First-principles data

Crystal, Symmetry, System, Theory, Remark, Result
ScNi₂P₂, "I4/mmm, tetragonal", -, r2SCAN, -, average partial charge on scandium by Bader partitioning 1.62 e; average partial charge on nickel by Bader partitioning -0.05 e; average partial charge on phosphorus by Bader partitioning -0.76 e
TiSn₄S₇Se₃, "P3m1, trigonal", "P incorporated on the Se sublattice (P(Se)) (site 1 of 3), 16.7% P substitution", LDA, doubtful, total magnetization of the cell 0.049 μB; maximum local spin moment 0.016 μB
Pb₂Bi₂S₅, "P3̄m1, trigonal", -, HSE12, -, calculated band-gap energy 1.45 eV
CaAgSb2, P4/nmm, -, r2SCAN+rVV10, -, DOS at E_F with SOC 0.54 per eV per atom
Re₂OCl₈, "C2/m, monoclinic", -, r2SCAN+rVV10, -, CBM effective mass 4.60 m_0
TiMo2AlC2, P63/mmc, -, PBEsol, -, min. optical phonon freq. at Γ (imag. as negative) 69.77 cm-1; ρ_ph(300 K) in the ab plane 35.90 μΩ-cm; ρ_ph(300 K) along c 83.68 μΩ-cm; λ_e-ph 0.459; mean free path of electrons at 300 K 3.935 nm
VW2, P21/m, -, PBEsol, -, mean density of states in a window of roughly ±0.2 eV centred on E_F 0.579 states/eV per atom
Y₈Cu₃Si₃S₂₁, "P2₁, monoclinic", -, r2SCAN, -, energy above the hull (EAH) 64 meV/atom; energy of cohesion 5.03 eV atom⁻¹; D_calc 3.76 g/cm3